Computed values

Ti3O3N2 in #8, antisite O on the N sublattice (ON), 2a position with (x, y, z) = (0.82, 0, 0.06) | r²SCAN with HSE06 band edges (remark: further charges may be stable) | unpaired electron number in the q = +1 state: 0.00 | unpaired electron number in the q = 0 state: 1
scheelite-type zirconium silicate, Nb atom occupying a Zr lattice site (NbZr) | r²SCAN with HSE06 band edges | unpaired electron number in the q = +1 state: 0.00 | unpaired electron number in the q = 0 state: 1
Na2Ge3P3 in #12, Ge vacancy defect (VGe), 4i site at (0.33, 0, 0.24) | r²SCAN with HSE06 band edges (remark: further charges may be stable) | unpaired electron number in the q = +1 state: 1 | unpaired electron number in the q = 0 state: 0.00 | unpaired electron number in the q = -2 state: 0.00
wolframite-type MgMoO4 in P2/c, C on O's site, site 4g at 0.28 0.39 0.06 | r²SCAN with HSE06 band edges (remark: further charges may be stable) | unpaired electron number in the q = +4 state: 0.00 | unpaired electron number in the q = +3 state: 1 | unpaired electron number in the q = +2 state: 0.00 | unpaired electron number in the q = +1 state: 1 | unpaired electron number in the q = 0 state: 0.00
YScO3 (yttrium scandate) in #185, Cl atom occupying an O lattice site (ClO), 6c (0.36, 0, 0.44) | r²SCAN with HSE06 band edges (remark: further charges may be stable) | unpaired electron number in the q = +1 state: 0.00 | unpaired electron number in the q = 0 state: 1
2H delafossite silver aluminate, O vacancy defect (VO) | r²SCAN with HSE06 band edges (remark: further charges may be stable) | unpaired electron number in the q = +2 state: 0.00 | unpaired electron number in the q = +1 state: 1 | unpaired electron number in the q = 0 state: 0.00
ordered Cd0.5Zn0.5S in #33, Li atom occupying a Cd lattice site (LiCd) | r²SCAN with HSE06 band edges | unpaired electron number in the q = +1 state: 0.00 | unpaired electron number in the q = 0 state: 1 | unpaired electron number in the q = -1 state: 0.00
ordered In0.5Al0.5N in #26, Mg atom occupying an In lattice site (MgIn) | r²SCAN with HSE06 band edges (remark: further charges may be stable) | unpaired electron number in the q = 0 state: 1 | unpaired electron number in the q = -1 state: 0.00